With DFT-r2SCAN, we obtain for TiAs2 [Pnnm] an electron phonon coupling lambda of 0.19, a three lowest branches share of lambda of 10 %, a superconducting temperature of 0.00 K, a superconducting temperature anisotropic of 0.00 K, a Sommerfeld coefficient with phonon enhancement of 1.3 mJ/(K² mol of formula units) and a states of both spins at Fermi level of 0.15 per eV per atom.
Calculations on LaRuRhGa₂ [I-4m2] with DFT-r2SCAN yield an electron phonon coupling lambda of 0.33, a three lowest branches share of lambda of 45 %, a superconducting temperature of 0.00 K, a superconducting temperature anisotropic of 0.00 K, a Sommerfeld coefficient with phonon enhancement of 6.0 mJ/(K² mol of formula units) and a states of both spins at Fermi level of 0.38 per eV per atom.
With PBEsol + SOC, we obtain for MoPd₂Au [P4/mmm] an electron phonon coupling lambda of 0.37, a three lowest branches share of lambda of 46 %, a superconducting temperature of 0.14 K, a superconducting temperature anisotropic of 2.0 K, a superconducting temperature by McMillan's formula of 0.16 K and a superconducting temperature by Allen and Dynes formula of 0.16 K.
With DFT-r2SCAN, we obtain for Ti6Ge5 [Ibam] an electron phonon coupling lambda of 0.77, a three lowest branches share of lambda of 6 %, a superconducting temperature of 7.6 K, a superconducting temperature anisotropic of 8.7 K, a superconducting temperature by McMillan's formula of 8.0 K and a superconducting temperature by Allen and Dynes formula of 8.3 K.
With PBEsol + SOC, we obtain for Ta₃Ga₂ [P4/mbm] an electron phonon coupling lambda of 0.20, a three lowest branches share of lambda of 20 %, a superconducting temperature of 0.00 K, a superconducting temperature anisotropic of 0.00 K, a Sommerfeld coefficient with phonon enhancement of 4.6 mJ/(K² mol of formula units) and a states of both spins at Fermi level of 0.32 per eV per atom.